Simulation summary

compound, symmetry, system, theory, wavenumber of the lowest-lying optical phonon at the Brillouin zone centre (negative if imaginary) [cm-1]
Pt2Si, I4/mmm, +1.8% shear strain between [110] and [001], r2SCAN, 136.3